First-principles data

crystal  space group  case  functional  Sommerfeld constant [mJ/(mol K²)]
V2Ga  -  (110) film, about 11 Å thick  PBEsol+DMFT  20.625
Zr₂CrAu  Fm3̄m  -  PBEsol+DMFT  17.028
CoRu₅Sn₆  C2/m  -2.4% isotropic strain within the (001) plane  PBEsol+DMFT  65.17
ScZrNi₂  Fm3̄m  (110) face, 4.5 Å thick film  PBEsol+DMFT  7.964
Ti2PS2  R-3m  sheet, 1 layer  PBEsol+DMFT  6.330
CoAl₄  I4/mmm  [110], [001] shear strain component = +2.25%  PBEsol+DMFT  5.865
Ti₃Ir₂Zn₃  P6̄2m  (101̄0) face, 6.0 Å thick film  PBEsol+DMFT  11.280
Co₆BSn₂  Fm3̄m  -  PBEsol+DMFT  39.258